## RuOsO2Br4 (space group C2/m, #12)
optB86b-vdW results
formation energy: -0.58 eV/atom

## VCrP2Se8 (space group C2)
HSE results
magnetic moment: 0.42 μ_B/atom

## scandium niobium sulfide ScNbS4 (space group P2/m, #10), isolated sheet, 1L
rev-vdW-DF2 results
work function Φ: 6.25 eV

## ThGeTe (space group P4/nmm, #129)
GGA-PBE results
formation energy: -0.96 eV/atom

## rubidium manganese selenide Rb4MnSe3 (space group P6_3/mmc, #194)
r²SCAN results
density: 2.95 g cm⁻³
formation energy with respect to competing phases: 141 meV/atom
atomization energy per atom: 2.87 eV/atom

## intermetallic Hf2IrCu (space group Fm-3m, #225)
r²SCAN results
formation energy: -0.60 eV/atom

## thallium gold sulfide TlAuS (space group Pmma, #51)
r2SCAN+rVV10 results
formation energy: -0.29 eV/atom

## cadmium bromide CdBr2 (space group R-3m, #166), keeping the CdCl2 lattice
r2SCAN+D3(BJ) results
theoretical minimum vertical band gap: 3.655 eV
measured: unstrained CdBr2 (R-3m): band gap 4.5 eV